{"formula": "In4P3Sb", "sg": "P1, no. 1", "case": "germanium substituting for antimony (Ge_Sb) (site 1 of 2), site fraction 1/4", "xc": "GGA-PBEsol", "remark": "doubtful", "substitution energy E_sub [eV]": 0.38}
{"formula": "In2RhY", "sg": "Cmcm, no. 63", "xc": "r²SCAN", "maximum first-shell bond length around yttrium [Å]": 3.444}
{"formula": "LaRhZn", "sg": "C2/m", "xc": "r²SCAN", "La-site Vzz [×10²¹ V/m²]": 3.80, "EFG asymmetry parameter η at the La site": 0.39, "La NQCC (absolute value) [MHz]": 18.9, "position of the highest-frequency peak in the lanthanum NQR spectrum [MHz]": 3.99, "Rh-site Vzz [×10²¹ V/m²]": 12.0, "EFG asymmetry parameter η at the Rh site": 0.88}
{"formula": "Zn2Au4ScCa", "sg": "R-3m, no. 166", "xc": "r²SCAN", "bulk modulus B [GPa]": 74}
{"formula": "CuAu-ordered Ga2AsP", "sg": "P-4m2, no. 115", "case": "cerium substituting for gallium (Ce_Ga)", "xc": "r²SCAN with HSE06 band edges", "emission linewidth at room temperature for electron capture by the +1 charge state [eV]": 0.24}
{"formula": "Bi3Mg3La", "sg": "R-3, no. 148", "xc": "HSE06 with spin–orbit coupling", "intrinsic thermopower at room temperature [uV/K]": 146, "intrinsic thermopower at 600 K [uV/K]": 101, "intrinsic thermopower at 900 K [uV/K]": 83}
{"formula": "ZnMgSe2", "sg": "Pna21, no. 33", "case": "zinc-on-magnesium antisite (Zn_Mg), under the most favorable growth conditions for the defect", "xc": "r²SCAN+rVV10 with HSE06 band edges", "formation energy at the VBM for charge state +2 [eV]": 0.89, "formation energy at the VBM for charge state 0 [eV]": 0.02}
{"formula": "Al2Ba3As4", "sg": "Pnma, no. 62", "observed": "Al2Ba3As4 (orthorhombic): density = 4.909 g/cm³ (200 K, from X-ray cell)", "xc": "HSEsol", "theoretical min. direct gap [eV]": 1.66, "theoretical fundamental gap including spin–orbit effects [eV]": 1.59, "mass density [g cm⁻³]": 4.96, "energy relative to the most stable decomposition products [meV per atom]": -15}